First-principles data

When Co4Ni4N (I4/mmm, No. 139) (uniaxial [001] strain of +1.2%) is calculated with PBEsol, the volume is 10.0 Å³/atom.

When Sc3Ta2NbC6 (C2/m) is calculated with r2SCAN, the average interband dielectric loss factor ε″ over the 800–2500 nm band is 25.

We ran r2SCAN shifted to the HSE06 gap on Sr3Mo2N6 (Imm2, No. 44) and found that its n (E ∥ a, λ = 589 nm) is 3.08, its index of refraction for b-polarized light (589 nm) is 2.75 and its n_c(589 nm) is 2.74.

We ran rev-vdW-DF2 on antiperovskite Ca3SnO (uniaxial [111] strain of -4.5%) and found that its lowest zone-center optical phonon frequency (negative if imaginary) is 109.9 cm⁻¹.

We ran LDA on PtSnMoS6 (P3m1, No. 156) and found that its DOS near E_F (about ±0.2 eV) is 0.188 states/eV per atom.

When LaMnB4(110) (Cmmm, No. 65) is calculated with r2SCAN, the work function Φ is 3.23 eV.

We ran r2SCAN on Ba3SnNb2O9 (P-3m1, No. 164) and found that its density of states effective mass for electrons is 3.7 m₀, its 300 K effective density of conduction-band states N_C is 1.8e+20 per cm³, its spacing of the two lowest CBs is 0.00 eV, its effective mass of holes is 0.59 m₀, its effective hole mass for density of states calculations is 0.55 m₀ and its effective valence band density of states (300 K) is 1e+19 per cm³.

We ran r2SCAN+U on NiMn4O8(31-2) (C2/m, No. 12) (O termination above O and Mn) and found that its specific surface energy is 0.91 J/m².

We ran r2SCAN on the (001) facet of monophosphate tungsten bronze W4O10(PO4) (O termination above WO, O, O and W) and found that its specific surface energy is 0.65 J/m².

When Y4PdAu3(010) (Pmm2, No. 25) (Y2Au2 termination above Y2PdAu) is calculated with r2SCAN, the work function Φ is 3.45 eV.

When Ti4Zr2C5 (R-3m) is calculated with MGGAC, the DOS near E_F (about ±0.4 eV) is 0.460 states/eV per atom.

We ran r2SCAN with HSE06 band edges on a TaIr/4H-SiC (0001) Schottky contact (remark: this method failed its lab check) and found that its n-type barrier height is 1.13 eV and its p-type barrier height is 2.00 eV.